Simulation summary

r2SCAN+rVV10 predicts that SiB2CS2 (space group P3m1) has a volume of the conventional unit cell of 227.7 Å³ and a number of atoms in the cell of 18.
PBE0 gives 3R-zirconium dichloride a volume of the conventional unit cell (hexagonal axes) of 221.6 Å³ and a number of atoms in the cell of 9.
r2SCAN+rVV10 predicts that KTi12Sn2Bi4Sb8 (space group Pmm2) has a volume of the conventional unit cell of 674.2 Å³ and a number of atoms in the cell of 27.
r2SCAN predicts that MgO2H2(O2) (space group P21/c) has a volume of the conventional unit cell of 109.5 Å³ and a number of atoms in the cell of 14.
HSE06 predicts that Np3Tl (space group Pm-3m) has a volume of the conventional unit cell (Z = 1) of 119.4 Å³.
r2SCAN predicts that Mo3CrC3 (space group P63/mmc) has a volume of the conventional unit cell (14 atoms) of 150.2 Å³.
PBE+D3(BJ) predicts that WHfMo2S5Se3 (space group Pm) has a volume of the conventional unit cell (Z = 1) of 229.6 Å³.
PBEsol gives LaZnAsO (space group R-3m) a volume of the conventional unit cell (hexagonal axes) of 454.3 Å³ and a number of formula units Z of 6.
PBE gives Ni2Al2Si (space group P-3m1) a volume of the conventional unit cell (5 atoms) of 66.45 Å³.
SevenNet-l3i5 (machine-learned potential) gives Pd7Au2 (space group P-31m) a volume of the conventional unit cell (Z = 1) of 144.3 Å³.
r2SCAN gives YScGa4N6 (space group Cm) a volume of the conventional unit cell (24 atoms) of 307.5 Å³.
optB88-vdW gives BiSbSe3 (space group Pmn21) a volume of the conventional unit cell of 573.9 Å³ and a number of atoms in the cell of 20.
HSE06 predicts that Hg2GeS4 (space group I-42m) has a volume of the conventional unit cell (Z = 2) of 359.5 Å³.
r2SCAN+SOC predicts that Al6AsPS4 (space group C2/m) has a volume of the conventional unit cell of 410.8 Å³ and a number of formula units Z of 2.
MACE-MPA-0 (machine-learned potential) predicts that IrPt2NiSi4 (space group Pm) has a volume of the conventional unit cell of 114.8 Å³ and a number of atoms in the cell of 8.
r2SCAN predicts that kesterite-type Cu2ZnSiTe4 has a volume of the conventional unit cell of 425.1 Å³ and a number of formula units Z of 2.
r2SCAN predicts that InTiTe2 (space group P4/mmm) has a volume of the conventional unit cell (4 atoms) of 110.5 Å³.
PBEsol predicts that Ba2Pd2TeSeO12 (space group C2) has a volume of the conventional unit cell (36 atoms) of 526.7 Å³.
PBEsol gives double perovskite strontium copper tellurate a volume of the conventional unit cell of 250.3 Å³ and a number of atoms in the cell of 20.
r2SCAN gives Na2Cu7S8 (space group R-3m) a volume of the conventional unit cell (hexagonal axes) of 866.0 Å³ and a number of atoms in the cell of 51.
r2SCAN+U gives CaNi3CoO8 (space group C2/m) a volume of the conventional unit cell of 298.5 Å³ and a number of formula units Z of 2.
LDA gives La2RuMnO6 (space group Fm-3m) a volume of the conventional unit cell (Z = 4) of 450.6 Å³.
r2SCAN+D4 predicts that cadmium sulphate (space group Cmcm) has a volume of the conventional unit cell (Z = 4) of 310.6 Å³.
SevenNet-l3i5 (machine-learned potential) gives ordered CdSe0.75Te0.25 (space group P3m1) a volume of the conventional unit cell of 252.3 Å³ and a number of atoms in the cell of 8.